| Formula | Symmetry | Method | Result |
|---|---|---|---|
| Ba3In2O6 | I4/mmm | HSE | conventional cell volume 380.3 Å³; number of formula units Z 2; volume per atom 17.29 Å³ |
| L12 AuCu3 | Pm-3m | GGA-PBEsol | conventional cell volume 51.31 Å³; number of atoms in the cell 4 |
| Y2Zn2Cu | C2/m | HISS | conventional cell volume 421.4 Å³; number of atoms in the cell 20 |
| Ge1 Nb1 Ta1 | Fmmm, orthorhombic | WC | conventional cell volume (Z = 8) 400.2 Å³ |